(001) orthorhombic Rh3 Y4 Zn1 surface (No. 47), top layer YRh, then YRh and YZn
functional: DFT-r2SCAN
work function φ: 3.4 eV

Mn2PdN (Pmmn)
functional: DFT-r2SCAN
3d-projected electron count per Mn site in the occupied bands: 5.4
centre of gravity of the occupied Mn 3d states with respect to the Fermi energy: -3.34 eV
4d-projected electron count per Pd site in the occupied bands: 9.4
centre of gravity of the occupied Pd 4d states with respect to the Fermi energy: -2.82 eV
2p-projected electron count per N site in the occupied bands: 4.4
centre of gravity of the occupied N 2p states with respect to the Fermi energy: -5.41 eV

monoclinic Ba2 Ca3 Pd2 (No. 12)
functional: DFT-r2SCAN
DOS(E<sub>F</sub>): 0.54 per eV per atom

Ca2AuZn3 (R-3m)
functional: vdW-DF-C09
calculated bandgap energy: 0.0 eV

anti-CdCl2-type Y<sub>2</sub>C, shear strain of +2.25% between the [11-20] and [0001] directions
functional: vdW-DF-C09
density of electronic states g(E) within roughly 0.2 eV on either side of the Fermi level: 0.924 states/eV per atom
Fermi-surface average of v<sub>F</sub>: 2.259 10⁵ m/s
strain energy: 0.455 meV/atom
shear stress: 0.295 GPa

monoclinic Ga3 In1 S2 Se1 Te1 (No. 8)
functional: PET-OMat-S+D3(BJ) (machine-learned potential)
bulk modulus: 28 GPa

PdCuAuIn (Pmmm), at 4.5 GPa
functional: DFT-r2SCAN
density of electronic states g(E) within roughly 0.2 eV on either side of the Fermi level: 0.353 states/eV per atom
Fermi-surface average of v<sub>F</sub>: 7.973 10⁵ m/s

rhombohedral Ge2 Pd1 Y1 (No. 166)
functional: DFT-r2SCAN
imaginary dielectric function ε<sub>2</sub> (interband only) at 3 eV: 15
imaginary dielectric function ε<sub>2</sub> (interband only) at 5 eV: 8.2

orthorhombic B3 Eu5 F1 O9 (No. 62)
functional: DFT-r2SCAN
average Bader volume per Eu atom: 18.3 Å^3
average Bader volume per B atom: 1.7 Å^3
average Bader volume per O atom: 14.9 Å^3
average Bader volume per F atom: 14.8 Å^3

monoclinic Ag2 In2 S3 Te1 (No. 5), holes
functional: HSE06 + SOC
S at carrier concentration 1e+18 cm⁻³ and T = 900 K: 722 μV K⁻¹
S at carrier concentration 1e+19 cm⁻³ and T = 900 K: 526 μV K⁻¹
S at carrier concentration 1e+20 cm⁻³ and T = 900 K: 334 μV K⁻¹
S at carrier concentration 1e+21 cm⁻³ and T = 900 K: 165 μV K⁻¹

rhombohedral Cd4 S5 Zn1 (No. 160), holes
functional: r2SCAN + SOC
S at carrier concentration 1e+18 cm⁻³ and T = 900 K: 731 μV K⁻¹
S at carrier concentration 1e+19 cm⁻³ and T = 900 K: 533 μV K⁻¹
S at carrier concentration 1e+20 cm⁻³ and T = 900 K: 338 μV K⁻¹
S at carrier concentration 1e+21 cm⁻³ and T = 900 K: 165 μV K⁻¹

trigonal La3 P2 Se1 (No. 164)
functional: r2SCAN+rVV10
zz component of the P electric-field-gradient tensor in its principal axis system: 0.54 ×10²¹ V/m²
η<sub>Q</sub>(P): 0.00
zz component of the Se electric-field-gradient tensor in its principal axis system: -1.12 ×10²¹ V/m²
η<sub>Q</sub>(Se): 0.00

alpha-Zn2V2O7 (C2/c)
functional: DFT-r2SCAN
lowest zone-center optical phonon frequency (negative if imaginary): 73.52 cm^-1
mean clamped-ion dielectric constant: 4.148
polarization-averaged long-wavelength refractive index: 2.037

Cd3HgS2Te2 (P3m1), -1% uniaxial strain along [0001]
functional: DFT-PBEsol
strain energy: 0.535 meV/atom
σ (uniaxial, tension positive): -0.581 GPa

triclinic Ga1 O5 V2 (No. 2)
functional: r2SCAN+U
electron effective mass m*: 2.70 m₀

tetragonal Sc2 Te1 (No. 139), under biaxial strain of +3% in the (001) plane, other dimensions fixed
functional: DFT-HSE06
lowest zone-center optical phonon frequency (negative if imaginary): 84.53 cm^-1

Cu2ZnSi2 (C2/m), -1% biaxial strain in the (001) plane
functional: DFT-r2SCAN
density of electronic states g(E) within roughly 0.2 eV on either side of the Fermi level: 0.274 states/eV per atom
half-trace of the in-plane stress tensor (compression negative): -1.389 GPa

Ba2Cu(AsO4)2 (C2/m)
functional: DFT-r2SCAN
Pugh ratio (K/G): 2.67
longitudinal elastic wave velocity (v<sub>l</sub>): 4.38 km s⁻¹
shear wave velocity: 2.19 km s⁻¹
mean sound speed: 2.46 km s⁻¹
T<sub>Debye</sub>: 283 K
amorphous limit of the lattice thermal conductivity: 0.73 W m-1 K-1

monoclinic Na2 O3 Ru1 (No. 15)
functional: DFT-r2SCAN
first-order pressure coefficient of the electronic gap: -2.3 meV/GPa
calculated slope of E<sub>g</sub> versus the natural logarithm of volume: 0.24 eV
calculated derivative of the smallest direct gap with respect to ln V: 0.32 eV
normalized volume derivative of the magnetic moment, (V/M)(dM/dV): 0.12
bulk modulus (K): 105 GPa

tetragonal O4 Ti3 (No. 139), sulfur-for-oxygen substitution (SO) (4-fold site), 1 out of 20
functional: DFT (LDA)
density of electronic states g(E) within roughly 0.4 eV on either side of the Fermi level: 0.424 states/eV per atom

monoclinic C8 Cr3 Hf2 Ta3 (No. 10), +3% uniaxial deformation along [001]
functional: DFT-HSE06
density of electronic states g(E) within roughly 0.4 eV on either side of the Fermi level: 0.181 states/eV per atom
degree of spin polarisation around E<sub>F</sub>: 30.56 %
largest atomic spin magnetic moment: 2.462 μB

orthorhombic Mg1 Sn1 Sr1 (No. 62), Mg and Sr on each other's sites, charge: 0
functional: DFT-r2SCAN
E<sub>f</sub> (close antisite pair): 1.73 eV

tetragonal Ba1 Mg1 O2 (No. 129), 4 GPa
functional: DFT-r2SCAN
cell volume per atom: 15 Å³/atom

cubic La1 Mg2 Y1 (No. 225)
functional: DFT-r2SCAN
average Bader volume per La atom: 32.0 Å^3
average Bader volume per Y atom: 24.9 Å^3
average Bader volume per Mg atom: 30.7 Å^3

rhombohedral Ba6 Ni5 Se15 (No. 155)
functional: DFT-PBEsol
formation energy: -1.0 eV/atom

Tl3YU2Se6 (C2/m)
functional: r2SCAN+rVV10
hole effective mass along [010]: 9.7 m₀
effective mass of holes at 9° to the bc-plane normal: 17 m₀
hole effective mass at 9° from the c axis: 23 m₀

monoclinic Co2 In4 Mg1 Zr4 (No. 10)
functional: DFT-r2SCAN
net magnetization: 0.0 Bohr magnetons per atom

TiV2WN2 (Imm2), (100) surface, 5.9 Å film
functional: HSE12
calculated bandgap energy: 0.0 eV

hexagonal Al3 Ca1 Zn2 (No. 191)
functional: DFT-r2SCAN
ħω_p (intraband, unscreened): 6.58 eV
lowest volume plasmon energy E<sub>p</sub>: 13.27 eV
LSPR quality factor −ε′/ε″ (λ = 633 nm): 0.35
solar absorptance α<sub>s</sub> (opaque): 28 %
visible light transmittance of a 10 nm film: 16 %
spectral extent of optical hyperbolicity: 0.00 eV

cubic Al5 Au1 S8 (No. 216)
functional: DFT-r2SCAN
C11: 126 GPa
C12: 82.2 GPa
C44: 54.4 GPa

β′-Mg<sub>9</sub>Si<sub>5</sub>
functional: r2SCANh
formation energy: -0.1 eV/atom

monoclinic Ge5 Se1 Te4 (No. 12)
functional: r2SCAN+rVV10
cell volume per atom: 25 Å³/atom